Cd5STe4 (space group C2/m)
functional: r²SCAN
mean distance from the Cd site to its 6 nearest neighbours: 3.003 Å